Calculated properties

## WAg in Pm-3m
EAM (force field) results
unit cell volume (2 atoms): 32.97 Å³

## orthorhombic TiGeO4 in Cmmm
GGA-PBEsol results
unit cell volume: 119.1 Å³
number of atoms in the cell: 12

## SrMg2WN4 in Pmn21
r2SCAN meta-GGA results
unit cell volume: 235.0 Å³
number of atoms in the cell: 16

## SnZrS2Se2 in P-1
rev-vdW-DF2 results
unit cell volume (Z = 1): 147.1 Å³

## tetragonal Hf-Mn-Ir compound Hf3MnIr2 in P4/mmm
PET-OMat-S (machine-learned potential) results
unit cell volume: 101.8 Å³
number of atoms in the cell: 6

## monoclinic arsenic pentoxide (As2O5) in C2/c
r2SCAN meta-GGA results
unit cell volume (Z = 4): 321.4 Å³

## tetragonal Y3SbTe2 in I4/mmm
r2SCAN+rVV10 results
unit cell volume (12 atoms): 350.0 Å³

## tetragonal LaMnPS in P4/nmm
MACE-MPA-0 (machine-learned potential) results
remark: doubtful: it relaxed to a cell whose proportions differ from the given one's by over 8%
unit cell volume: 147.8 Å³
number of formula units Z: 2

## tetragonal ordered Zr0.5Ti1.5Ge in I4mm
r2SCAN meta-GGA results
unit cell volume (12 atoms): 206.4 Å³

## tetragonal tantalum molybdenum nitride TaMoN in P4/nmm
GGA-PBEsol results
unit cell volume: 72.82 Å³
number of formula units Z: 2

## C14H12MnN6O6 in P21/c
r2SCAN+rVV10 results
unit cell volume: 711.4 Å³
number of atoms in the cell: 78

## Mg4Sn11Te16 in P4/mmm
r2SCAN+rVV10 results
unit cell volume: 948.3 Å³
number of atoms in the cell: 31
volume per atom: 30.59 Å³

## tetragonal Sc-Ti-Pt compound Sc2TiPt5 in P4/mmm
GGA-PBE results
unit cell volume (8 atoms): 130.8 Å³

## trigonal Sc2CH2 in P-3m1
r2SCAN meta-GGA results
unit cell volume: 53.89 Å³
number of atoms in the cell: 5
volume per atom: 10.78 Å³

## orthorhombic potassium zirconium fluoride KZrF5 in Immm
GGA-PBEsol results
unit cell volume: 283.4 Å³
number of formula units Z: 2

## orthorhombic sodium rhodium platinum boride NaRhPtB2 in Fdd2
GGA-PBE results
unit cell volume (Z = 8): 577.2 Å³
volume per atom: 14.43 Å³

## monoclinic rubidium potassium lutetium fluoride Rb2KLuF6 in P21/c
HSE06 hybrid DFT results
unit cell volume (Z = 2): 399.0 Å³

## Na3Cu2OsO6 in P-1
r2SCAN meta-GGA results
unit cell volume (Z = 1): 131.0 Å³

## hexagonal zirconium manganese germanide ZrMn6Ge6 in P6/mmm
r2SCAN meta-GGA results
unit cell volume: 184.2 Å³
number of atoms in the cell: 13
volume per atom: 14.17 Å³

## monoclinic ordered Si2.5Ge0.5P4 in Pm
GGA-PBE results
unit cell volume (14 atoms): 289.7 Å³

## trigonal titanium niobium carbide Ti3Nb3C4 in P3m1
PET-OMat-S (machine-learned potential) results
unit cell volume: 131.0 Å³
number of atoms in the cell: 10

## hexagonal calcium aluminum phosphide CaAl3P3 in P63mc
r2SCAN meta-GGA results
unit cell volume: 296.1 Å³
number of formula units Z: 2

## CsRbPb2F6 in P4/mmm
GGA-PBE results
unit cell volume: 235.2 Å³
number of formula units Z: 1
volume per atom: 23.52 Å³

## tetragonal Y-Ir-In compound Y5Ir4In in P4/mmm
PET-OMAD-S (machine-learned potential) results
unit cell volume (Z = 1): 206.9 Å³

## monoclinic Sn5P12S5 in Pm
r2SCAN+rVV10 results
unit cell volume: 1002 Å³
number of formula units Z: 2

## HfGeO4 in P4/nbm
GGA-PBEsol results
unit cell volume (Z = 2): 120.7 Å³
volume per atom: 10.06 Å³

## tetragonal aluminum indium antimonide AlInSb2 in P-4m2
PBE+D3 results
unit cell volume: 131.1 Å³
number of formula units Z: 1

## triclinic silver tantalum fluoride AgTa2F12 in P-1
r2SCAN+rVV10 results
unit cell volume (Z = 1): 208.9 Å³

## orthorhombic Mg2TeO5 in Cmcm
HSE06 hybrid DFT results
unit cell volume: 388.5 Å³
number of atoms in the cell: 32

## GeSi2 in Imma
Tersoff (force field) results
unit cell volume (Z = 4): 250.1 Å³

## orthorhombic Y-Sc-Al compound YScAl in Cmcm
r2SCAN+rVV10 results
unit cell volume (Z = 4): 286.1 Å³
volume per atom: 23.84 Å³

## Cs2LiSnBr5 in Cmc21
r2SCAN+rVV10 results
unit cell volume: 1299 Å³
number of atoms in the cell: 36